Computed values

With hybrid DFT (HSE06), we obtain for Mg2YIr2 (space group I4/mmm) a conventional cell volume (Z = 2) of 193.9 Å³.
Calculations on Nb$_{2}$TiC$_{3}$ (space group Immm) with SOGGA yield a cell volume V (Z = 2) of 127.0 Å³.
With DFT (PBEsol), we obtain for YScIn$_{2}$N$_{4}$ (space group R-3m) a unit cell volume (hexagonal axes, Z = 3) of 303.1 Å³ and a volume per atom of 12.63 Å³.
With DFT (r2SCAN), we obtain for YNiP (space group P-6m2) a volume of the conventional unit cell of 50.73 Å³ and a number of atoms in the cell of 3.
With hybrid DFT (HSE06), we obtain for TlBiSe$_{2}$ (space group R3m) a volume of the unit cell (hexagonal axes) of 365.5 Å³ and a number of formula units Z of 3.
Calculations on ZrP$_{2}$O$_{7}$ (space group Pnnm) with DFT (r2SCAN) yield a unit cell volume (20 atoms) of 313.8 Å³.
Calculations on WNiB$_{2}$ (space group C2/m) with DFT (r2SCAN) yield a unit cell volume of 146.9 Å³, a number of formula units Z of 4 and a volume per atom of 9.180 Å³.
With DFT (r2SCAN), we obtain for In$_{4}$Al$_{4}$AsP$_{5}$Sb$_{2}$ (space group P1) a cell volume V (16 atoms) of 403.9 Å³ and a volume per atom of 25.25 Å³.
With DFT (r2SCAN), we obtain for NbCo3Si4 (space group R3) a cell volume (hexagonal axes) of 292.6 Å³ and a number of formula units Z of 3.
Calculations on Cu6Cr2O8BrCl (space group P4mm) with PET-OMat-S (machine-learned potential) yield a unit-cell volume of 226.6 Å³ and a number of formula units Z of 1.
Calculations on TaW$_{5}$ (space group Cmmm) with r2SCAN+D3(BJ) yield a conventional cell volume (Z = 2) of 192.1 Å³.
Calculations on YSc$_{3}$CNS$_{2}$ (space group C2/m) with HISS yield a unit cell volume (Z = 4) of 497.0 Å³.
With r2SCAN+U, we obtain for Mg30CoMnO32 (space group P4/mmm) a conventional cell volume of 599.0 Å³ and a number of atoms in the cell of 64.
Calculations on Mg$_{2}$Cd$_{3}$SeS$_{4}$ (space group Cm) with DFT (LDA) yield a unit cell volume of 476.3 Å³ and a number of formula units Z of 2.
Calculations on Rb$_{2}$In$_{2}$B$_{2}$P$_{4}$O$_{16}$(OH)$_{2}$ (space group P-1) with DFT (r2SCAN) yield a volume of the conventional unit cell of 373.5 Å³, a number of formula units Z of 1 and a volume per atom of 12.45 Å³.
Calculations on K$_{10}$Ge(PO$_{4}$)$_{4}$ (space group P1) with r2SCAN+rVV10 yield a cell volume V (31 atoms) of 512.1 Å³.
With r2SCAN+rVV10, we obtain for Na$_{2}$MgTe$_{2}$ (space group Ibam) a unit cell volume (20 atoms) of 611.6 Å³.
Calculations on Rb$_{2}$K(TeO$_{3}$)F (space group Cm) with DFT (r2SCAN) yield a conventional cell volume of 343.7 Å³, a number of formula units Z of 2 and a volume per atom of 21.48 Å³.
With HSEsol, we obtain for AgIn31Sn8S32 (space group R3) a unit cell volume (hexagonal axes, 216 atoms) of 5685 Å³.
With WC, we obtain for GeSi5 (space group I-4m2) a volume of the conventional unit cell of 245.1 Å³, a number of formula units Z of 2 and a volume per atom of 20.42 Å³.
Calculations on Co$_{2}$C (space group Pnnm) with DFT (LDA) yield a volume of the unit cell of 51.77 Å³ and a number of atoms in the cell of 6.
With DFT (PBEsol), we obtain for RuCoAl (space group Cmcm) a conventional cell volume (Z = 4) of 150.0 Å³.
Calculations on KRbAu$_{2}$O$_{4}$ (space group Amm2) with MACE-MPA-0+D3(BJ) (machine-learned potential) (remark: doubtful: it relaxed to a cell whose proportions differ from the given one's by over 8%) yield a unit cell volume (16 atoms) of 325.5 Å³ and a volume per atom of 20.34 Å³.
Calculations on W$_{2}$InGaO$_{8}$ (space group Imm2) with DFT (PBEsol) yield a volume of the conventional unit cell of 272.0 Å³, a number of formula units Z of 2 and a volume per atom of 11.33 Å³.